Computed values

Compound; Space group; Functional; Energy offset between the first and second valence bands [eV]
rhombohedral PdCdO3; R-3; r²SCAN; 0.30